DFT results

With PET-OMAD-S (machine-learned potential), we obtain for rhombohedral HgSbAs [R3m] a volume of 26 Å³/atom.
Calculations on Ru4Co4Ni3Rh [Fmm2] with MACE-MPA-0 (machine-learned potential) yield a volume of 12 Å³/atom.
With r2SCAN meta-GGA, we obtain for tetragonal Al5InAg [P4/mmm] a volume of 19 Å³/atom.
Calculations on Ti2WO7 [P21] with r²SCAN+rVV10 yield a volume of 12 Å³/atom.
Calculations on tetragonal TaNbVO6 [P42nm] (spins ferromagnetic) with r2SCAN meta-GGA yield a volume of 12 Å³/atom.
With r2SCAN meta-GGA, we obtain for Ba4HfN4 [P-1] a volume of 22 Å³/atom.
With r2SCAN meta-GGA, we obtain for cubic ordered Mg0.25Zn0.75 [Pm-3m] a volume of 16 Å³/atom.
Calculations on Ta2MoOs [Fm-3m] (+1.5% biaxial strain in the (111) plane) with BEEF-vdW yield a volume of 17 Å³/atom.
With optPBE-vdW, we obtain for TlSe-type InGaSe2 [I4/mcm] (+3.6% biaxial strain in the (001) plane) a volume of 29 Å³/atom.
With r²SCAN+rVV10, we obtain for MgSnSb2 [I-42d] a volume of 34 Å³/atom.
Calculations on tetragonal InCo8 [I4/mmm] with r2SCAN meta-GGA yield a volume of 12 Å³/atom.
With r2SCAN meta-GGA, we obtain for Na2PdH2F8 [C2/m] a volume of 11 Å³/atom.